Task: estimate the HSE06 + SOC result for CuAu-ordered Ga0.5Al0.5As.
Answer: electrical conductivity per relaxation time σ/τ of the undoped material at 900 K 0.00015 ×10¹⁸ per Ω m s

Q: What does r2SCAN + SOC give for Sr3Ge2N2 [P21/m] (remark: The undoped crystal's own electrons and holes change the coefficient by 10 μV/K or more up to 10²¹ per cm³ at 300 K, up to 10²¹ at 600 K and up to 10²¹ at 900 K, and the second set's often at heavier doping and lower temperature too. Those values, of which some even have their sign reversed, hang on the overlap, and on giving electrons and holes the same relaxation time. r2SCAN can close a real gap. HSE06 gives these bands no gap)?
A: The relaxation-time-normalized electrical conductivity of the undoped crystal along its most conductive axis at 300 K is 310 ×10¹⁸ per Ω m s, the relaxation-time-normalized electrical conductivity of the undoped crystal along its most conductive axis at 600 K is 310 ×10¹⁸ per Ω m s, the relaxation-time-normalized electrical conductivity of the undoped crystal along its most conductive axis at 900 K is 300 ×10¹⁸ per Ω m s, the undoped electrical conductivity over relaxation time along the second principal axis at 300 K is 7.6 ×10¹⁸ per Ω m s, the undoped electrical conductivity over relaxation time along the second principal axis at 600 K is 7.5 ×10¹⁸ per Ω m s and the undoped electrical conductivity over relaxation time along the second principal axis at 900 K is 7.4 ×10¹⁸ per Ω m s.

Q: What does r2SCAN + SOC give for CdZnSn2As4 [I-4] (remark: The undoped crystal's own electrons and holes change the coefficient by 10 μV/K or more up to 10¹⁸ per cm³ at 300 K, up to 10¹⁹ at 600 K and up to 10²⁰ at 900 K, and the second set's often at heavier doping and lower temperature too. Those values, of which some even have their sign reversed, hang on the gap, and on giving electrons and holes the same relaxation time. r2SCAN usually makes a gap too narrow. HSE06 gives these bands a gap of 0.45 eV)?
A: The a-axis electrical conductivity per relaxation time σ/τ of the undoped material at 300 K is 0.17 ×10¹⁸ per Ω m s, the a-axis electrical conductivity per relaxation time σ/τ of the undoped material at 600 K is 0.70 ×10¹⁸ per Ω m s, the a-axis electrical conductivity per relaxation time σ/τ of the undoped material at 900 K is 1.5 ×10¹⁸ per Ω m s, the intrinsic c-axis conductivity normalised by the relaxation time τ at 300 K is 0.17 ×10¹⁸ per Ω m s, the intrinsic c-axis conductivity normalised by the relaxation time τ at 600 K is 0.68 ×10¹⁸ per Ω m s and the intrinsic c-axis conductivity normalised by the relaxation time τ at 900 K is 1.5 ×10¹⁸ per Ω m s.

Q: What does r2SCAN + SOC give for Cu3VTeS3 [R3m] (remark: The undoped crystal's own electrons and holes change the coefficient by 10 μV/K or more up to 10¹⁸ per cm³ at 900 K, and the second set's often at heavier doping and lower temperature too. Those values hang on the gap, and on giving electrons and holes the same relaxation time. r2SCAN usually makes a gap too narrow. HSE06 gives these bands a gap of 1.56 eV)?
A: The electrical conductivity per relaxation time σ/τ of the undoped material at 600 K is 0.0018 ×10¹⁸ per Ω m s and the electrical conductivity per relaxation time σ/τ of the undoped material at 900 K is 0.059 ×10¹⁸ per Ω m s.

Task: estimate the r2SCAN + SOC result for kesterite copper magnesium tin selenide (remark: The undoped crystal's own electrons and holes change the coefficient by 10 μV/K or more up to 10¹⁸ per cm³ at 300 K, up to 10¹⁹ at 600 K and up to 10²⁰ at 900 K, and the second set's often at heavier doping and lower temperature too. Those values, of which some even have their sign reversed, hang on the gap, and on giving electrons and holes the same relaxation time. r2SCAN usually makes a gap too narrow. HSE06 gives these bands a gap of 0.93 eV).
Answer: electrical conductivity per relaxation time σ/τ of the undoped material at 300 K 0.014 ×10¹⁸ per Ω m s, electrical conductivity per relaxation time σ/τ of the undoped material at 600 K 0.38 ×10¹⁸ per Ω m s and electrical conductivity per relaxation time σ/τ of the undoped material at 900 K 1.4 ×10¹⁸ per Ω m s

Q: What does r2SCAN + SOC give for Ca2Sc2Si2O [I4/mmm] (remark: The undoped crystal's own electrons and holes change the coefficient by 10 μV/K or more up to 10²⁰ per cm³ at 300 K, up to 10²⁰ at 600 K and up to 10²¹ at 900 K, and the second set's often at heavier doping and lower temperature too. Those values, of which some even have their sign reversed, hang on the overlap, and on giving electrons and holes the same relaxation time. r2SCAN can close a real gap)?
A: The electrical conductivity per relaxation time σ/τ of the undoped material at 300 K is 34 ×10¹⁸ per Ω m s, the electrical conductivity per relaxation time σ/τ of the undoped material at 600 K is 37 ×10¹⁸ per Ω m s and the electrical conductivity per relaxation time σ/τ of the undoped material at 900 K is 41 ×10¹⁸ per Ω m s.

Task: estimate the r2SCAN + SOC result for C7H4N3OTl [P-1] (remark: The holes are so heavy that they may hop rather than move in bands, which the calculation assumes).
Answer: relaxation-time-normalized electrical conductivity of the undoped crystal along its most conductive axis at 900 K 4.1e-05 ×10¹⁸ per Ω m s, undoped electrical conductivity over relaxation time along the second principal axis at 900 K 3.1e-05 ×10¹⁸ per Ω m s and relaxation-time-normalized conductivity at 900 K (undoped, third-highest principal value) 1.4e-05 ×10¹⁸ per Ω m s

Task: estimate the HSE06 + SOC result for chalcopyrite ZnGeSb2.
Answer: a-axis electrical conductivity per relaxation time σ/τ of the undoped material at 300 K 0.00011 ×10¹⁸ per Ω m s, a-axis electrical conductivity per relaxation time σ/τ of the undoped material at 600 K 0.041 ×10¹⁸ per Ω m s, a-axis electrical conductivity per relaxation time σ/τ of the undoped material at 900 K 0.41 ×10¹⁸ per Ω m s, intrinsic c-axis conductivity normalised by the relaxation time τ at 300 K 0.00011 ×10¹⁸ per Ω m s, intrinsic c-axis conductivity normalised by the relaxation time τ at 600 K 0.041 ×10¹⁸ per Ω m s and intrinsic c-axis conductivity normalised by the relaxation time τ at 900 K 0.41 ×10¹⁸ per Ω m s

Task: estimate the HSE06 + SOC result for PbSnTe2 [R3m].
Answer: a-axis electrical conductivity per relaxation time σ/τ of the undoped material at 600 K 1.5 ×10¹⁸ per Ω m s, a-axis electrical conductivity per relaxation time σ/τ of the undoped material at 900 K 4.6 ×10¹⁸ per Ω m s, intrinsic c-axis conductivity normalised by the relaxation time τ at 600 K 1.8 ×10¹⁸ per Ω m s and intrinsic c-axis conductivity normalised by the relaxation time τ at 900 K 6.0 ×10¹⁸ per Ω m s

Task: estimate the r2SCAN + SOC result for Ba2HfSe2S2 [I4/mmm] (remark: The undoped crystal's own electrons and holes change the coefficient by 10 μV/K or more up to 10¹⁹ per cm³ at 900 K, and the second set's often at heavier doping and lower temperature too. Those values hang on the gap, and on giving electrons and holes the same relaxation time. r2SCAN usually makes a gap too narrow. HSE06 gives these bands a gap of 1.27 eV).
Answer: electrical conductivity per relaxation time σ/τ of the undoped material at 600 K 0.0019 ×10¹⁸ per Ω m s and electrical conductivity per relaxation time σ/τ of the undoped material at 900 K 0.061 ×10¹⁸ per Ω m s

Q: What does HSE06 + SOC give for AgInSeS [I212121]?
A: The a-axis electrical conductivity per relaxation time σ/τ of the undoped material at 900 K is 0.0027 ×10¹⁸ per Ω m s, the conductivity-to-relaxation-time ratio (undoped, b direction, 900 K) is 0.0024 ×10¹⁸ per Ω m s and the intrinsic c-axis conductivity normalised by the relaxation time τ at 900 K is 0.0027 ×10¹⁸ per Ω m s.

Q: What does HSE06 + SOC give for WMo2Se2S4 [P3m1]?
A: The electrical conductivity per relaxation time σ/τ of the undoped material at 600 K is 0.00019 ×10¹⁸ per Ω m s and the electrical conductivity per relaxation time σ/τ of the undoped material at 900 K is 0.0099 ×10¹⁸ per Ω m s.

Q: What does r2SCAN + SOC give for CuAuGa2S4 [I-4] (remark: The undoped crystal's own electrons and holes change the coefficient by 10 μV/K or more up to 10¹⁹ per cm³ at 900 K, and the second set's often at heavier doping and lower temperature too. Those values hang on the gap, and on giving electrons and holes the same relaxation time. r2SCAN usually makes a gap too narrow. HSE06 gives these bands a gap of 1.59 eV)?
A: The electrical conductivity per relaxation time σ/τ of the undoped material at 600 K is 0.0028 ×10¹⁸ per Ω m s and the electrical conductivity per relaxation time σ/τ of the undoped material at 900 K is 0.067 ×10¹⁸ per Ω m s.

Q: What does r2SCAN + SOC give for AuInSnSe3 [Cmcm] (remark: The undoped crystal's own electrons and holes change the coefficient by 10 μV/K or more up to 10¹⁹ per cm³ at 600 K and up to 10¹⁹ at 900 K, and the second set's often at heavier doping and lower temperature too. Those values hang on the gap, and on giving electrons and holes the same relaxation time. r2SCAN usually makes a gap too narrow. HSE06 gives these bands a gap of 0.63 eV)?
A: The intrinsic c-axis conductivity normalised by the relaxation time τ at 300 K is 0.0025 ×10¹⁸ per Ω m s, the intrinsic c-axis conductivity normalised by the relaxation time τ at 600 K is 0.20 ×10¹⁸ per Ω m s and the intrinsic c-axis conductivity normalised by the relaxation time τ at 900 K is 1.1 ×10¹⁸ per Ω m s.

Q: What does r2SCAN + SOC give for La2CuSbS5 [Ima2]?
A: The a-axis electrical conductivity per relaxation time σ/τ of the undoped material at 900 K is 0.00053 ×10¹⁸ per Ω m s, the conductivity-to-relaxation-time ratio (undoped, b direction, 900 K) is 0.00022 ×10¹⁸ per Ω m s and the intrinsic c-axis conductivity normalised by the relaxation time τ at 900 K is 7.6e-05 ×10¹⁸ per Ω m s.

Task: estimate the r2SCAN + SOC result for 2H-WSe2 [P63/mmc] (remark: The undoped crystal's own electrons and holes change the coefficient by 10 μV/K or more up to 10¹⁸ per cm³ at 900 K, and the second set's often at heavier doping and lower temperature too. Those values hang on the gap, and on giving electrons and holes the same relaxation time. r2SCAN usually makes a gap too narrow. HSE06 gives these bands a gap of 1.40 eV).
Answer: a-axis electrical conductivity per relaxation time σ/τ of the undoped material at 600 K 0.00031 ×10¹⁸ per Ω m s, a-axis electrical conductivity per relaxation time σ/τ of the undoped material at 900 K 0.020 ×10¹⁸ per Ω m s, intrinsic c-axis conductivity normalised by the relaxation time τ at 600 K 0.00025 ×10¹⁸ per Ω m s and intrinsic c-axis conductivity normalised by the relaxation time τ at 900 K 0.014 ×10¹⁸ per Ω m s